DFT results

DFT-r2SCAN run on intermetallic LaIr2Ga3 in Cmcm, #63 finished: unscreened plasma energy of free electrons = 4.09 eV, least unscreened plasma energy over polarisations = 3.63 eV, lowest plasmon = 14.24 eV, plasmonic quality −ε1/ε2 at 633 nm = 0.31, sunlight absorbed by an opaque piece = 43 %, daylight through a 10 nm film = 32 %